Simulation summary

* LiNaTaNbSe6 (Amm2), 2 + 2 superlattice: r2SCAN density 3.744 g cm⁻³, ⟨dNN⟩ 2.465 Å, length of lattice vector a 16.14 Å, lattice parameter b 7.412 Å, unit-cell edge length c 11.53 Å, mean Ta–neighbor distance (4 nearest neighbors) 2.410 Å
* CuWSi (P-3m1, no. 164): r2SCAN density 11.02 g cm⁻³, formation energy ΔEcp relative to the most competing phases 339 meV per atom, cohesion energy 5.33 eV per atom, Fermi-level density of states 0.32 per eV per atom
* IrNiMnScY (Pbcm, no. 57): r2SCAN density 7.95 g cm⁻³, formation energy ΔEcp relative to the most competing phases 83 meV per atom, cohesion energy 5.17 eV per atom, Fermi-level density of states 0.60 per eV per atom
* double perovskite TaCoCa2O6: r²SCAN+U density 6.26 g cm⁻³, formation energy ΔEcp relative to the most competing phases 21 meV per atom